Crystal & Space group & Case & Method & Remark & Frequency of the lowest Γ-point optical mode (negative values denote imaginary frequencies) [cm⁻¹] \\
\hline
SnZn$_3$S$_2$Se$_2$ & No. 35 & - & PBEsol+D3(BJ) & doubtful: it relaxed to a cell whose proportions differ from the given one's by over 8% & 51.67 \\
MoRu$_3$ & No. 194 & with the lattice vectors of MoCo$_3$ & DFT-PBEsol & - & 186.4 \\